DFT results

formula & space group & case & theory & remark & result \\
\hline
FeVSe2 & P-4m2 & - & r2SCAN+rVV10 & - & ε_2 at 3 eV excluding the intraband (Drude) term 11; ε_2 at 5 eV excluding the intraband (Drude) term 5.8 \\
Na3InP2 & Ibam & -2% biaxial strain in the (001) plane & r2SCAN meta-GGA & without LO-TO splitting & highest phonon wavenumber at q = 0 (without LO–TO splitting) 299 cm⁻¹ \\
Ca2(O2)Br2 & C2/m & - & r2SCAN+rVV10 & - & electron effective mass m* (in-plane) 0.91 m_0; conduction-band density-of-states effective mass 8.8 m_0; 300 K effective density of conduction-band states N_C 6.5e+20 cm^-3; CB1–CB2 separation 2.27 eV; hole mass 1.9 m_0; in-plane hole mass 1.5 m_0 \\
TlEuS2 & R-3m, #166 & dilute F dopant on a S site & r2SCAN+rVV10 & - & solution enthalpy at the solid solubility limit 0.27 eV; volume difference relative to the pure host -4.8 Å³ per solute atom \\
Yb2PdGe6 & Amm2, #38 & - & r2SCAN meta-GGA & - & ⟨V_Bader⟩(Yb) 16.1 Å^3; ⟨V_Bader⟩(Pd) 20.1 Å^3; ⟨V_Bader⟩(Ge) 21.4 Å^3 \\
ZrTa3Ir4Si4 & Pm, #6 & neutral vacancy on the Ta sublattice (next to 6 Ir, 5 Si, 2 Ta and 2 Zr), vs. pure elements, 24 atoms/cell & r2SCAN+D3(BJ) & - & formation energy 3.32 eV \\
InVF2 & R-3m, #166 & - & r2SCAN+U+rVV10 & - & EFG tensor eigenvalue V_zz for In 14.9 ×10²¹ V/m²; In quadrupolar asymmetry parameter η_Q 0.08; abs(C_Q) for In 278 MHz; highest NQR transition frequency for In 46.3 MHz; EFG tensor eigenvalue V_zz for V 1.28 ×10²¹ V/m²; V quadrupolar asymmetry parameter η_Q 0.23 \\
In2GaAsSb2 & P3m1, #156 & - & DFT (PBEsol) & - & bulk modulus 49 GPa \\
trigonal Mn3B7O13F boracite & - & - & r2SCAN+U & - & average vibrational frequency of the manganese atoms 190 cm⁻¹; average vibrational frequency of the boron atoms 871 cm⁻¹; average vibrational frequency of the oxygen atoms 601 cm⁻¹; average vibrational frequency of the fluorine atoms 241 cm⁻¹ \\
forsterite (magnesium orthosilicate) & Pnma, #62 & Si 2p photoelectron line, reference: silicon, in space group 227 & r2SCAN meta-GGA & - & core-electron binding energy (CEBE) measured from the VB top 99.27 eV; binding energy shift ΔE_B 0.48 eV; core-level binding energy shift due to initial-state effects -1.93 eV; core-hole screening contribution to the binding energy shift 2.41 eV \\
Ni2CoMoO6 & Cmmm & - & r2SCAN+U & - & maximum atomic magnetic moment μ_max 1.75 Bohr magnetons; magnetization 0.00 T; energy advantage of parallel spin alignment over the best alternative arrangement -9 meV per magnetic atom \\
InSn4 & Immm, #71 & - & r2SCAN meta-GGA & - & density 7.18 g/cc \\